Task: estimate the r²SCAN result for a (100)-oriented surface of tetragonal LaCu2P2 [No. 139] (t_film = 5.8 Å).
Answer: γ_surf 1.39 J m⁻²

Task: estimate the GGA-PBEsol result for a (112)-oriented surface of orthorhombic TaFeGe [No. 62] (nonmagnetic calculation).
Answer: γ_surf 2.23 J m⁻²